Computed values

Co2Mn3O8 (Pmn21)
functional: r2SCAN+U and PBEsol+U
remark: signs depend on the cell's orientation
piezoelectric stress coefficient e$_{15}$: -0.08 C/m²
piezoelectric stress coefficient e$_{24}$: -0.10 C/m²
piezoelectric stress coefficient e$_{31}$: -0.02 C/m²
piezoelectric stress coefficient e$_{32}$: -0.13 C/m²
piezoelectric stress coefficient e$_{33}$: -0.30 C/m²

GdTa7O19 (P-6c2)
functional: r2SCAN and HSE06
remark: signs depend on the cell's orientation
piezoelectric stress coefficient e$_{22}$: 0.06 C/m²

MgSiAsP (I2$_1$2$_1$2$_1$)
functional: r2SCAN
remark: signs depend on the cell's orientation
piezoelectric stress coefficient e$_{14}$: -0.12 C/m²
piezoelectric stress coefficient e$_{25}$: -0.12 C/m²
piezoelectric stress coefficient e$_{36}$: -0.25 C/m²

Cu$_3$SbS$_3$ (P2$_1$2$_1$2$_1$)
functional: r2SCAN
remark: signs depend on the cell's orientation
piezoelectric stress coefficient e$_{14}$: 0.21 C/m²
piezoelectric stress coefficient e$_{25}$: 0.16 C/m²
piezoelectric stress coefficient e$_{36}$: 0.16 C/m²

HgCd$_3$Te$_4$ (P$\bar{4}$m2)
functional: r2SCAN+rVV10 and r2SCAN
remark: signs depend on the cell's orientation
piezoelectric stress coefficient e$_{15}$: -0.10 C/m²
piezoelectric stress coefficient e$_{31}$: -0.09 C/m²

Sr$_6$AlMo$_3$O$_{14}$ (C2)
functional: r2SCAN+U and HSE06
remark: signs depend on the cell's orientation
piezoelectric stress coefficient e$_{14}$: 0.12 C/m²
piezoelectric stress coefficient e$_{16}$: 0.02 C/m²
piezoelectric stress coefficient e$_{21}$: -0.10 C/m²
piezoelectric stress coefficient e$_{22}$: -0.18 C/m²
piezoelectric stress coefficient e$_{23}$: -0.06 C/m²
piezoelectric stress coefficient e$_{25}$: 0.05 C/m²

CuCoAs2O7 (P1)
functional: r2SCAN+U and HSE06
remark: signs depend on the cell's orientation
piezoelectric stress coefficient e$_{21}$: 0.14 C/m²
piezoelectric stress coefficient e$_{22}$: 0.31 C/m²
piezoelectric stress coefficient e$_{23}$: 0.30 C/m²
piezoelectric stress coefficient e$_{24}$: -0.21 C/m²
piezoelectric stress coefficient e$_{25}$: 0.27 C/m²
piezoelectric stress coefficient e$_{26}$: 0.02 C/m²

MgCdTe$_2$ (Cm)
functional: r2SCAN+rVV10 and r2SCAN
remark: signs depend on the cell's orientation
piezoelectric stress coefficient e$_{11}$: -0.12 C/m²
piezoelectric stress coefficient e$_{12}$: 0.06 C/m²
piezoelectric stress coefficient e$_{13}$: 0.07 C/m²
piezoelectric stress coefficient e$_{15}$: -0.05 C/m²
piezoelectric stress coefficient e$_{24}$: 0.11 C/m²
piezoelectric stress coefficient e$_{26}$: 0.05 C/m²

Ag$_4$HgGe$_2$S$_7$ (Cc)
functional: r2SCAN
remark: signs depend on the cell's orientation
piezoelectric stress coefficient e$_{11}$: 0.00 C/m²
piezoelectric stress coefficient e$_{12}$: -0.25 C/m²
piezoelectric stress coefficient e$_{13}$: 0.16 C/m²
piezoelectric stress coefficient e$_{15}$: 0.20 C/m²
piezoelectric stress coefficient e$_{24}$: -0.19 C/m²
piezoelectric stress coefficient e$_{26}$: -0.31 C/m²

TeS$_2$ (C2)
functional: r2SCAN+rVV10 and r2SCAN
remark: signs depend on the cell's orientation
piezoelectric stress coefficient e$_{14}$: 0.04 C/m²
piezoelectric stress coefficient e$_{16}$: 0.15 C/m²
piezoelectric stress coefficient e$_{21}$: 0.09 C/m²
piezoelectric stress coefficient e$_{22}$: -1.46 C/m²
piezoelectric stress coefficient e$_{23}$: -0.45 C/m²
piezoelectric stress coefficient e$_{25}$: 0.18 C/m²

BaTaVO$_6$ (P3)
functional: r2SCAN
remark: signs depend on the cell's orientation
piezoelectric stress coefficient e$_{11}$: -0.19 C/m²
piezoelectric stress coefficient e$_{14}$: -0.08 C/m²
piezoelectric stress coefficient e$_{15}$: 0.19 C/m²
piezoelectric stress coefficient e$_{22}$: 0.38 C/m²
piezoelectric stress coefficient e$_{31}$: 0.33 C/m²
piezoelectric stress coefficient e$_{33}$: 0.35 C/m²

ZnIn$_2$Te$_2$Se$_2$ (C2)
functional: r2SCAN+rVV10 and r2SCAN
remark: signs depend on the cell's orientation
piezoelectric stress coefficient e$_{14}$: 0.03 C/m²
piezoelectric stress coefficient e$_{16}$: 0.21 C/m²
piezoelectric stress coefficient e$_{21}$: 0.18 C/m²
piezoelectric stress coefficient e$_{22}$: 0.02 C/m²
piezoelectric stress coefficient e$_{23}$: -0.19 C/m²
piezoelectric stress coefficient e$_{25}$: 0.03 C/m²

NiMnTeO$_6$ (P4$_2$nm)
functional: r2SCAN+U and HSE06
remark: signs depend on the cell's orientation
piezoelectric stress coefficient e$_{15}$: 0.06 C/m²
piezoelectric stress coefficient e$_{31}$: -0.11 C/m²
piezoelectric stress coefficient e$_{33}$: 0.13 C/m²

CdGaPS (R3m)
functional: r2SCAN
remark: signs depend on the cell's orientation
piezoelectric stress coefficient e$_{15}$: -0.06 C/m²
piezoelectric stress coefficient e$_{22}$: -0.04 C/m²
piezoelectric stress coefficient e$_{31}$: -0.09 C/m²
piezoelectric stress coefficient e$_{33}$: 0.15 C/m²

Bi$_6$ZnO$_8$(SO$_4$)$_2$ (C2)
functional: r2SCAN
remark: signs depend on the cell's orientation
piezoelectric stress coefficient e$_{34}$: 0.49 C/m²
piezoelectric stress coefficient e$_{36}$: 0.17 C/m²

ZnMnSnO$_4$ (P4$_1$22)
functional: r2SCAN+U and HSE06
remark: signs depend on the cell's orientation
piezoelectric stress coefficient e$_{14}$: 0.09 C/m²

CaSb2F12 (C2)
functional: r2SCAN+rVV10 and r2SCAN
remark: signs depend on the cell's orientation
piezoelectric stress coefficient e$_{14}$: 0.06 C/m²
piezoelectric stress coefficient e$_{16}$: 0.08 C/m²
piezoelectric stress coefficient e$_{21}$: 0.08 C/m²
piezoelectric stress coefficient e$_{22}$: -0.08 C/m²
piezoelectric stress coefficient e$_{23}$: -0.01 C/m²
piezoelectric stress coefficient e$_{25}$: -0.08 C/m²

wurtzite-stannite Cu$_2$CdGeS$_4$
functional: r2SCAN
remark: signs depend on the cell's orientation
piezoelectric stress coefficient e$_{15}$: -0.14 C/m²
piezoelectric stress coefficient e$_{24}$: -0.10 C/m²
piezoelectric stress coefficient e$_{31}$: -0.17 C/m²
piezoelectric stress coefficient e$_{32}$: -0.20 C/m²
piezoelectric stress coefficient e$_{33}$: 0.30 C/m²

AgGaGeSe$_4$ (I$\bar{4}$)
functional: r2SCAN+rVV10 and r2SCAN
remark: signs depend on the cell's orientation
piezoelectric stress coefficient e$_{14}$: 0.13 C/m²
piezoelectric stress coefficient e$_{15}$: -0.01 C/m²
piezoelectric stress coefficient e$_{31}$: 0.04 C/m²
piezoelectric stress coefficient e$_{36}$: 0.09 C/m²

GaMoSbO6 (P42nm)
functional: r2SCAN and HSE06
remark: signs depend on the cell's orientation
piezoelectric stress coefficient e$_{15}$: 0.03 C/m²
piezoelectric stress coefficient e$_{31}$: 0.01 C/m²
piezoelectric stress coefficient e$_{33}$: 0.02 C/m²

Cs$_2$S$_3$ (Cmc2$_1$)
functional: r2SCAN+rVV10 and r2SCAN
remark: signs depend on the cell's orientation
piezoelectric stress coefficient e$_{15}$: 0.09 C/m²
piezoelectric stress coefficient e$_{24}$: 0.02 C/m²
piezoelectric stress coefficient e$_{31}$: -0.12 C/m²
piezoelectric stress coefficient e$_{32}$: 0.02 C/m²
piezoelectric stress coefficient e$_{33}$: 0.09 C/m²

Sr$_2$GeSe$_4$ (P2$_1$)
functional: r2SCAN+rVV10 and r2SCAN
remark: signs depend on the cell's orientation
piezoelectric stress coefficient e$_{34}$: 0.05 C/m²
piezoelectric stress coefficient e$_{36}$: 0.02 C/m²